{"formula": "Nb5Ir7", "sg": "#25", "xc": "r2SCAN", "nearest neighbours (Nb–Ir) [Å]": 2.71, "nearest neighbours (Ir–Ir) [Å]": 2.74}
{"formula": "Pt5In2S6", "sg": "#14", "xc": "r2SCAN", "mean Bader basin volume (Pt) [Å³]": 20.3, "mean Bader basin volume (In) [Å³]": 24.9, "mean Bader basin volume (S) [Å³]": 19.6}
{"formula": "Nb3N4", "sg": "#58", "xc": "r2SCAN", "magnetic moment [μB per atom]": 0.00}
{"formula": "Pb4Te2SeS", "sg": "P2/m", "xc": "r2SCAN+rVV10", "energy above hull [meV/atom]": 17, "cohesive energy [eV/atom]": 3.46, "density [g/cm³]": 8.08, "formation energy with spin-orbit coupling [eV/atom]": -0.460}
{"formula": "β-PtO2", "case": "Vac_O, in equilibrium with the phases into which the crystal would decompose", "xc": "r2SCAN with HSE06 band edges", "remark": "further charges may be stable", "formation energy with Fermi level in mid gap [eV]": 1.93}
{"formula": "Ag2SiP2", "sg": "#122", "xc": "G0W0 from r2SCAN (with r2SCAN's spin-orbit coupling added)", "theoretical least direct gap by G0W0 with spin-orbit coupling [eV]": 0.56, "theoretical excess of the least direct gap over the band gap by G0W0 with spin-orbit coupling [eV]": 0.03}
{"formula": "Mg2Ag5In5", "sg": "#47", "xc": "r2SCAN", "resistivity times mean free path along worst axis [×10⁻¹⁶ Ω m²]": 17.5}
{"formula": "LaPd3", "sg": "#194", "xc": "PBEsol", "density [g/cm³]": 10.58, "mean distance to the nearest neighbour [Å]": 2.864, "lattice constant a [Å]": 5.872, "lattice constant c [Å]": 9.633, "mean distance from the La site to its 12 nearest neighbours [Å]": 2.956}
{"formula": "Y5Rh2Te", "sg": "#140", "xc": "r2SCAN", "elastic constant (C11) [GPa]": 95.1, "elastic constant (C12) [GPa]": 44.9, "elastic constant (C13) [GPa]": 58.5, "elastic constant (C33) [GPa]": 65.9, "elastic constant (C44) [GPa]": 30.8, "elastic constant (C66) [GPa]": 20.8}
{"formula": "KHg2-type SrAl2", "xc": "r2SCAN", "bulk modulus [GPa]": 47}
{"formula": "beta-Sr2SiO4", "sg": "#14", "case": "Cl_O, site 4e at 0.29 0.0 0.57", "xc": "DD-RSH-CAM", "transition level above valence band (+1/-1) [eV]": 6.63, "transition level below conduction band (+1/-1) [eV]": 1.65}
{"formula": "Ba11Ta6S26", "sg": "P1", "xc": "r2SCAN+rVV10 shifted to the HSE06 gap", "refractive index at 589 nm (at 35° from c)": 3.09, "refractive index at 589 nm (at 40° from b)": 3.13, "refractive index at 589 nm (at 36° from a)": 3.15}